Q: What does DFT-PBEsol give for AgInAt₄ (I-4) ((001)-plane biaxial strain: +1.6%) (remark: without LO-TO splitting)?
A: The highest optical phonon frequency at Γ is 151 cm^-1.

Q: What does DFT-r2SCAN give for Bi₂ZnO₆ (P4₂/mnm)?
A: The real part ε_1 of the complex permittivity for 633 nm light is 6.4 and the ε″(633 nm) is 2.8.